With PET-MAD, harmonic, at constant volume, on a structure that the potential relaxed and DFT didn't, we obtain for orthorhombic CaNb6Ga (Cmcm) a lattice specific heat Cv at 298 K (harmonic phonons, ML potential) of 192.8 J/(mol K).

With r²SCAN, harmonic, we obtain for tetragonal Hf2Ni9Ge (P4/mmm) an upper bound over lower bound of the lowest forbidden phonon frequency range (DFT-r2SCAN, 1 if there is none) of 1, a ZPVE (r²SCAN) of 33.8 meV/atom and a vibrational entropy S_vib at 298 K (r2SCAN) of 364 J/(mol K).